KCuPaTe3 (Cmcm, No. 63) / r2SCAN+rVV10 shifted to the HSE06 gap / refractive index n (λ → ∞) 2.61 / clamped-ion dielectric permittivity ε(∞) 6.79 / 589 nm refractive index 2.86 / birefringence Δn at long wavelengths 0.258 / birefringence (λ = 589 nm) 0.356 / absorption threshold for vertical transitions at α = 1 μm⁻¹ 2.01 eV
Rb2BaPb2S4 (C2/m, No. 12) / r2SCAN+rVV10 shifted to the HSE06 gap / refractive index n (λ → ∞) 2.39 / clamped-ion dielectric permittivity ε(∞) 5.69 / 589 nm refractive index 2.67 / birefringence Δn at long wavelengths 0.182 / birefringence (λ = 589 nm) 0.339 / absorption threshold for vertical transitions at α = 1 μm⁻¹ 2.02 eV
ZnInAlS4 (I-4, No. 82) / r2SCAN shifted to the HSE06 gap / refractive index n (λ → ∞) 2.26 / clamped-ion dielectric permittivity ε(∞) 5.11 / 589 nm refractive index 2.36 / birefringence Δn at long wavelengths 0.003 / birefringence (λ = 589 nm) 0.006 / Abbe value 17
Sr3Be2O5 (P2_1/c, No. 14) / r2SCAN shifted to the HSE06 gap / refractive index n (λ → ∞) 1.75 / clamped-ion dielectric permittivity ε(∞) 3.05 / 589 nm refractive index 1.77 / birefringence Δn at long wavelengths 0.006 / birefringence (λ = 589 nm) 0.009 / Abbe value 49
manganese niobate (MnNb2O6) (Pbcn, No. 60) / r2SCAN+U shifted to the HSE06 gap / refractive index n (λ → ∞) 2.26 / clamped-ion dielectric permittivity ε(∞) 5.10 / 589 nm refractive index 2.35 / birefringence Δn at long wavelengths 0.100 / birefringence (λ = 589 nm) 0.121 / Abbe value 18
C11H19NO (P21) / r2SCAN+rVV10 shifted to the HSE06 gap / refractive index n (λ → ∞) 1.66 / clamped-ion dielectric permittivity ε(∞) 2.77 / 589 nm refractive index 1.68 / birefringence Δn at long wavelengths 0.129 / birefringence (λ = 589 nm) 0.146 / Abbe value 43
Ca2AuO2Cl (R-3m, No. 166) / r2SCAN shifted to the HSE06 gap / refractive index n (λ → ∞) 1.99 / clamped-ion dielectric permittivity ε(∞) 3.97 / 589 nm refractive index 2.06 / birefringence Δn at long wavelengths 0.039 / birefringence (λ = 589 nm) 0.066 / Abbe value 19
Rb3PbZn2F9 (P-3m1, No. 164) / r2SCAN shifted to the HSE06 gap / refractive index n (λ → ∞) 1.58 / clamped-ion dielectric permittivity ε(∞) 2.50 / 589 nm refractive index 1.60 / birefringence Δn at long wavelengths 0.006 / birefringence (λ = 589 nm) 0.005 / Abbe value 49
TiHTeI (R3m, No. 160) / r2SCAN+rVV10 shifted to the HSE06 gap / refractive index n (λ → ∞) 3.35 / clamped-ion dielectric permittivity ε(∞) 11.3 / 589 nm refractive index 4.63 / birefringence Δn at long wavelengths 0.408 / birefringence (λ = 589 nm) 1.210 / absorption threshold for vertical transitions at α = 1 μm⁻¹ 2.00 eV
BaB2Se4 (I4/m, No. 87) / r2SCAN shifted to the HSE06 gap / refractive index n (λ → ∞) 2.35 / clamped-ion dielectric permittivity ε(∞) 5.52 / 589 nm refractive index 2.47 / birefringence Δn at long wavelengths 0.156 / birefringence (λ = 589 nm) 0.183 / Abbe value 15
Na4Ga2S5 (P21/c) / r2SCAN shifted to the HSE06 gap / refractive index n (λ → ∞) 2.05 / clamped-ion dielectric permittivity ε(∞) 4.21 / 589 nm refractive index 2.13 / birefringence Δn at long wavelengths 0.063 / birefringence (λ = 589 nm) 0.073 / Abbe value 19
Cs2SrSnO4 (I-4, No. 82) / r2SCAN shifted to the HSE06 gap / refractive index n (λ → ∞) 1.73 / clamped-ion dielectric permittivity ε(∞) 2.99 / 589 nm refractive index 1.76 / birefringence Δn at long wavelengths 0.027 / birefringence (λ = 589 nm) 0.028 / Abbe value 32
NaCeTeSe (R3m, No. 160) / r2SCAN+rVV10 shifted to the HSE06 gap / refractive index n (λ → ∞) 2.33 / clamped-ion dielectric permittivity ε(∞) 5.43 / 589 nm refractive index 2.47 / birefringence Δn at long wavelengths 0.119 / birefringence (λ = 589 nm) 0.157 / absorption threshold for vertical transitions at α = 1 μm⁻¹ 2.44 eV
K2Cu(SeO3)2 (C2/m, No. 12) / r2SCAN shifted to the HSE06 gap / refractive index n (λ → ∞) 1.76 / clamped-ion dielectric permittivity ε(∞) 3.12 / 589 nm refractive index 1.79 / birefringence Δn at long wavelengths 0.210 / birefringence (λ = 589 nm) 0.236 / Abbe value 35
Rb2VO3 (Cmcm, No. 63) / r2SCAN+U shifted to the HSE06 gap / refractive index n (λ → ∞) 1.82 / clamped-ion dielectric permittivity ε(∞) 3.33 / 589 nm refractive index 1.86 / birefringence Δn at long wavelengths 0.101 / birefringence (λ = 589 nm) 0.128 / Abbe value 27
K2Co3(P2O7)2·2H2O (P21/c) / r2SCAN+U shifted to the HSE06 gap / refractive index n (λ → ∞) 1.61 / clamped-ion dielectric permittivity ε(∞) 2.59 / 589 nm refractive index 1.62 / birefringence Δn at long wavelengths 0.011 / birefringence (λ = 589 nm) 0.011 / Abbe value 68
Y3Ag3Bi4 (I-43d, No. 220) / r2SCAN shifted to the HSE06 gap + SOC / refractive index n (λ → ∞) 5.12 / clamped-ion dielectric permittivity ε(∞) 26.2 / 589 nm refractive index 4.44 / absorption threshold for vertical transitions at α = 1 μm⁻¹ 0.87 eV / calculated offset of the absorption onset above the band gap 0.23 eV / absorption threshold for vertical transitions at α = 10 μm⁻¹ 1.08 eV
Sr8Bi5Cl (I-4, No. 82) / r2SCAN+rVV10 shifted to the HSE06 gap / refractive index n (λ → ∞) 3.08 / clamped-ion dielectric permittivity ε(∞) 9.49 / 589 nm refractive index 4.08 / birefringence Δn at long wavelengths 0.058 / birefringence (λ = 589 nm) 0.160 / absorption threshold for vertical transitions at α = 1 μm⁻¹ 1.16 eV
Na2InNpCl8 (P-1, No. 2) / r2SCAN+rVV10 shifted to the HSE06 gap / refractive index n (λ → ∞) 1.74 / clamped-ion dielectric permittivity ε(∞) 3.04 / 589 nm refractive index 1.79 / birefringence Δn at long wavelengths 0.083 / birefringence (λ = 589 nm) 0.119 / absorption threshold for vertical transitions at α = 1 μm⁻¹ 2.74 eV
Ra2PtH6 (Cmce, No. 64) / r2SCAN shifted to the HSE06 gap / refractive index n (λ → ∞) 2.22 / clamped-ion dielectric permittivity ε(∞) 4.93 / 589 nm refractive index 2.39 / birefringence Δn at long wavelengths 0.165 / birefringence (λ = 589 nm) 0.299 / Abbe value 7.2
Sr2BN2H (Pnma, No. 62) / r2SCAN shifted to the HSE06 gap / refractive index n (λ → ∞) 1.93 / clamped-ion dielectric permittivity ε(∞) 3.72 / 589 nm refractive index 1.99 / birefringence Δn at long wavelengths 0.157 / birefringence (λ = 589 nm) 0.181 / Abbe value 22
NaPbVO4 (P2_1/m, No. 11) / r2SCAN+rVV10 shifted to the HSE06 gap / refractive index n (λ → ∞) 2.03 / clamped-ion dielectric permittivity ε(∞) 4.13 / 589 nm refractive index 2.09 / birefringence Δn at long wavelengths 0.085 / birefringence (λ = 589 nm) 0.097 / Abbe value 24
NaTlIn2Br8 (R32) / r2SCAN+rVV10 shifted to the HSE06 gap / refractive index n (λ → ∞) 1.89 / clamped-ion dielectric permittivity ε(∞) 3.57 / 589 nm refractive index 1.95 / birefringence Δn at long wavelengths 0.022 / birefringence (λ = 589 nm) 0.027 / Abbe value 22
Ru(CO)3(BF4)2·3H2O (R-3, No. 148) / r2SCAN+rVV10 shifted to the HSE06 gap / refractive index n (λ → ∞) 1.58 / clamped-ion dielectric permittivity ε(∞) 2.49 / 589 nm refractive index 1.60 / birefringence Δn at long wavelengths 0.015 / birefringence (λ = 589 nm) 0.017 / Abbe value 45